compound; symmetry; functional; volume [Å³/atom]
Ir3S8; R-3, No. 148; r2SCAN meta-GGA; 16.7
Sc2WO6; P42/mnm, No. 136; r2SCAN meta-GGA; 11.7